DFT results

BaAu3Ga (I4mm); HSE06; calculated band gap: 0.0 eV
KScSe2 (R-3m); r²SCAN; calculated band gap: 1.8 eV
Li4SrBr6 (Cmcm); HSE06; calculated band gap: 5.7 eV
K2Li2ZrO4 (C2/m); HSE06; calculated band gap: 5.3 eV
Sc4AlSeS2 (P2/m); HSE06; calculated band gap: 0.0 eV
scheelite-type BaWO4 (I41/a), at 1.5 GPa; PBEsol; calculated band gap: 4.7 eV
green phase BaEr2CuO5; HSE06+D3 (remark: 4f levels left out); calculated band gap: 3.8 eV
Rb2Al2V2O9 (P-1); r²SCAN; calculated band gap: 3.9 eV
Mg3WN4 (C2/m), under biaxial strain of +1% in the (001) plane, other dimensions fixed; HSE06; calculated band gap: 3.1 eV
Sr2CrF6 (Cmce); HSE06; calculated band gap: 4.4 eV
CePt2Sn (P63/mmc); HSE06; calculated band gap: 0.0 eV
AgCu(BF4)2 (P-3m1); HSE06; calculated band gap: 3.3 eV
HfIn2Zn (I-4m2); r²SCAN; calculated band gap: 0.0 eV
RbNbMoO6 (P3); HSE06; calculated band gap: 4.6 eV
B3N2As (I-4m2), +2.25% axial strain in the [110] direction; LMBJ; calculated band gap: 1.6 eV
Ca3La3(BO3)5 (P63mc); HSE06; calculated band gap: 6.5 eV
HfTiIr4Zn2 (P4/mmm); PBEsol; calculated band gap: 0.0 eV
SrCdOSe (P63mc); r²SCAN; calculated band gap: 2.0 eV
C3H7MnNO7 (P212121); HSE06; calculated band gap: 4.9 eV
Pb2GeBr6 (P-31m); HSE06; calculated band gap: 3.0 eV
Ir4Sn3Ge (Pm); r²SCAN; calculated band gap: 0.0 eV
Ac2MgN2I2 (I4/mmm); HSE06; calculated band gap: 1.4 eV
B3P2Sb (P3m1), (0001) plane strained biaxially by -0.75%; WC; calculated band gap: 0.2 eV
SnV3S6 (P6322); r²SCAN; calculated band gap: 0.0 eV
C8H10N2O6 (P1), +1.2% axial strain in the [100] direction; HSE06+D3(BJ); calculated band gap: 4.4 eV
LaCu (P63/mmc), on the lattice of LaIr; HSEsol; calculated band gap: 0.0 eV
Y3Ru2Au (P4/mmm); HSEsol; calculated band gap: 0.0 eV
MnPt2O6 (P-31m); HSE06; calculated band gap: 1.1 eV
Sc2O2Se (P63/mmc); r²SCAN; calculated band gap: 1.5 eV
InNbF8 (P-1); r2SCAN+rVV10; calculated band gap: 6.0 eV
Zr2Sn4Ta2O13 (P1); HSE06; calculated band gap: 2.3 eV
Hf2NiGe2 (C2/m), (010) surface, 3.9 Å film; HSE06; calculated band gap: 0.0 eV